Simulation summary

Within HSE06, cubic perovskite barium ruthenium trioxide (remark: doubtful) is found to have a magnetic moment of 2.0 μB per formula unit. MnHgSeTe (space group P3m1) was studied in r²SCAN (remark: not the ground state), where its magnetic moment equals 4.99 μB per formula unit. Cr2MoO6 (space group P42/mnm) was studied in r2SCAN+rVV10, where its magnetic moment equals 0.00 μB per formula unit. NaCl-type cerium monosulfide was studied in PBE, where its magnetic moment equals 0.00 μB per formula unit.